| Compound | Symmetry | System | Method | Result | experimental value |
|---|---|---|---|---|---|
| delta-WN | - | ε_biax = +1% in the (10-10) plane | DFT (r2SCAN) | cell parameter along the c axis 2.923 angstrom; mass density 15.92 g/cm3; average nearest-neighbor distance 2.196 angstrom; distance from tungsten to the closest atom in its first coordination shell 2.196 angstrom; distance from W to its farthest first-shell neighbor 2.207 angstrom; out-of-plane strain ε_⊥ for the (10-10) orientation -0.661 % | WN (hexagonal, WC type (Bh), P-6m2): a = 2.893, c = 2.826 Å (possibly oxygen-containing); unstrained WN (hexagonal, P-6m2): density 15940 kg/m³, or 15.94 g/cm³ |
| tetragonal CuO | P4_2/mmc | - | r2SCAN+U | maximum local magnetic moment 0.64 μ_B; magnetization 0.00 T; energy by which FM order is favored over the best competing order -25 meV per magnetic atom | CuO (C2/c): ordered moment 0.65 μB (for Cu) |
| tetragonal Ba2TeF2 | I4/mmm | CB electrons | r2SCAN with spin–orbit coupling | maximum PF/τ at 300 K 3.6 ×10¹⁰ W/(m K² s); maximum PF/τ at 600 K 12 ×10¹⁰ W/(m K² s); maximum PF/τ at 900 K 25 ×10¹⁰ W/(m K² s) | - |
| orthorhombic SrYCuTe2S | Cmcm | CB electrons | HSE06 with spin–orbit coupling | S at carrier concentration 1e+18 cm⁻³ and T = 300 K -391 μV K⁻¹; S at carrier concentration 1e+19 cm⁻³ and T = 300 K -201 μV K⁻¹; S at carrier concentration 1e+20 cm⁻³ and T = 300 K -63 μV K⁻¹ | - |